formula	space group	functional	relative contribution of polar optical phonons to electron scattering in the pure crystal at 900 K [%]	n-type power factor anisotropy at 900 K (AMSET, best-axis peak over worst-axis value at the same doping)	maximum n-type power factor along the best axis at 900 K (AMSET) [μW/(cm K²)]	σ (AMSET, ne = 10¹⁹ cm⁻³, T = 900 K) [S/cm]	AMSET carrier mobility at an n-type doping level of 10¹⁹ cm⁻³ and T = 900 K [cm²/Vs]
TlIn5S7	P21/m, monoclinic	AMSET without the carriers' screening of phonons (r2SCAN's bands fitted to HSE06's, with spin-orbit coupling)	98	13.0	15.4	14	8